First-principles data

## Li2Fe2O3 in C2, (201) surface
r²SCAN+U+rVV10 results
surface energy: 0.87 J/m2

## ScFeC2 in P4/nmm, (001) face, outermost layer ScC, subsurface C
DFT-r2SCAN results
surface energy: 1.70 J/m2

## Mg6Zn5In2Sb2O18F2 in I-4, (110) face
DFT-r2SCAN results
surface energy: 1.39 J/m2

## PbBi7O8Cl8 in Pmm2, (001) surface
r²SCAN+rVV10 results
surface energy: 0.20 J/m2